Crystal & Space group & Case & Method & Result \\
\hline
RbGeSbO5 & Pna2_1 & - & DFT (r2SCAN) & mean Bader charge (Rb) 0.89 e; mean Bader charge (Ge) 2.49 e; mean Bader charge (Sb) 3.14 e; mean Bader charge (O) -1.30 e \\
cesium erbium zinc selenide CsErZnSe3 & Cmcm & - & r2SCAN+rVV10 & distance to the next valence band 0.07 eV \\
Ba2Pd(AsO4)2 & C2/m & - & DFT (r2SCAN) & shear modulus 20.7 GPa; Young's modulus 55.5 GPa; Poisson ratio 0.34; density 4.79 g/cm³; hydrostatic bulk modulus 55.9 GPa; universal anisotropy index 2.4 \\
intermetallic Sc2Au4ZnSn & R-3m & - & DFT (r2SCAN) & volume 18 Å³/atom \\
N3S3F3 & R-3 & - & r2SCAN+rVV10 & formation energy -0.4 eV/atom \\
scandium aluminum oxide Sc3AlO6 & R3 & - & hybrid DFT (HSE06) & onset of strong absorption (10 per μm) 6.390 eV; reflectance at 589 nm 10.55 %; refractive index at 589 nm 1.962; extinction coefficient at 589 nm 0.000; refractive index at 193 nm 2.705; extinction coefficient at 193 nm 0.175 \\
Ti4MoC4 & I4/m & (101) surface, ending in Ti over C and Ti & DFT (r2SCAN) & surface energy 2.7 J/m2 \\
sodium zinc tin oxide Na2ZnSnO4 & Pc & - & hybrid DFT (HSE06) & calculated band gap 3.5 eV \\
intermetallic PdAu6Cu & P4/mmm & neutral copper-on-palladium antisite defect, 32-atom simulation cell & DFT (r2SCAN) & mean outward shift of the defect site's first shell of neighbours -0.026 Å; largest shift of a host atom 0.030 Å \\
NaSb & P21/c & - & r2SCAN+rVV10 & bulk over shear modulus 2.15; longitudinal sound speed 3.06 km/s; transverse sound speed 1.64 km/s; mean sound speed 1.83 km/s; Debye temperature 177 K; minimum lattice thermal conductivity 0.37 W/(m K) \\
ordered ZnCuSn1.5Si0.5P4 & C2 & - & DFT (r2SCAN) & mean distance from Zn to its 4 nearest neighbours 2.359 Å; mean distance from Cu to its 4 nearest neighbours 2.281 Å \\
hafnium carbide Hf3C2 & R3m & - & HISS & calculated band gap 0.0 eV \\